Simulation summary

Within r²SCAN+D3(BJ), monoclinic BiSeI (bismuth selenoiodide) in C2/m is found to have a volume of the conventional unit cell of 403.2 Å³ and a number of atoms in the cell of 12.

CaCoO2 in P4/mmm was studied in PET-OMat-S (machine-learned potential), where its unit cell volume (4 atoms) equals 49.37 Å³ and its volume per atom equals 12.34 Å³.

Within PBEsol, RuWO5 in P4/mmm is found to have a unit cell volume of 238.8 Å³ and a number of formula units Z of 2.

trigonal La₆Co₂Pd in P3̄1m was studied in r²SCAN, where its conventional cell volume (9 atoms) equals 297.7 Å³ and its volume per atom equals 33.08 Å³.

Within PET-OMat-S (machine-learned potential), TaNbI8 in P422 (remark: doubtful: it relaxed to a cell whose proportions differ from the given one's by over 8%) is found to have a conventional cell volume (10 atoms) of 543.2 Å³.

orthorhombic ZnGePAs in I2₁2₁2₁ was studied in SevenNet-l3i5 (machine-learned potential), where its unit cell volume (Z = 4) equals 350.7 Å³ and its volume per atom equals 21.92 Å³.

Ti2Ru2CoCuAl2 in I-4 was studied in r²SCAN+rVV10, where its volume of the conventional unit cell equals 423.6 Å³ and its number of formula units Z equals 4.

L12 PtPd₃ was studied in LDA, where its unit cell volume equals 57.09 Å³ and its number of atoms in the cell equals 4.

Within PBEsol, HfZrO₄ (HZO) in Pc is found to have a unit-cell volume (12 atoms) of 137.6 Å³.

hexagonal LiMgBi in P6₃mc was studied in PBEsol, where its volume of the unit cell equals 150.6 Å³, its number of formula units Z equals 2 and its volume per atom equals 25.10 Å³.

rhombohedral ZnRuP₂ in R3m was studied in PET-OMat-S (machine-learned potential), where its cell volume V (hexagonal axes) equals 229.3 Å³ and its number of atoms in the cell equals 12.

Within SevenNet-0 (machine-learned potential), orthorhombic ZrGe₂SiO₈ in Pmmm is found to have a volume of the conventional unit cell of 123.2 Å³, a number of formula units Z of 1 and a volume per atom of 10.27 Å³.

Within LDA, hexagonal TiCo₆Ge₆ in P6/mmm is found to have a cell volume V (13 atoms) of 159.3 Å³ and a volume per atom of 12.25 Å³.

Within r²SCAN+rVV10, Mn2TaAs2F3 in Amm2 is found to have a unit-cell volume (16 atoms) of 284.8 Å³.

Within r²SCAN+rVV10, orthorhombic K₃PS₄ (potassium tetrathiophosphate) in Pnma is found to have a unit cell volume of 842.6 Å³, a number of formula units Z of 4 and a volume per atom of 26.33 Å³.

Within HSE06, orthorhombic In₂AlP₃ in Imm2 is found to have a cell volume V of 285.4 Å³ and a number of atoms in the cell of 12.

Within optB88-vdW, cubic Ni₂In in Fd3̄m is found to have a unit cell volume (Z = 8) of 337.9 Å³ and a volume per atom of 14.08 Å³.

Within PBE, Ti6BSi2 in P-62m is found to have a volume of the conventional unit cell of 132.3 Å³ and a number of atoms in the cell of 9.

NaSnP in P3m1 was studied in r²SCAN+rVV10, where its unit cell volume (3 atoms) equals 75.99 Å³.

Within SevenNet-l3i5+D3(BJ) (machine-learned potential), monoclinic Cd₈O₂SeS₅ in Pm is found to have a volume of the conventional unit cell (16 atoms) of 369.6 Å³ and a volume per atom of 23.10 Å³.

rhombohedral TiMo₃C₄ in R3m was studied in r²SCAN, where its unit-cell volume (hexagonal axes) equals 247.2 Å³ and its number of atoms in the cell equals 24.

Within r²SCAN, K2NaScBr6 in P21/c is found to have a volume of the unit cell (Z = 2) of 627.2 Å³.

Within SevenNet-0 (machine-learned potential), orthorhombic HfSnO₄ in Cmmm is found to have a unit-cell volume (12 atoms) of 151.8 Å³.

Within PBEsol, cubic SnNi₃S₄ in P4̄3m is found to have a cell volume (8 atoms) of 131.2 Å³.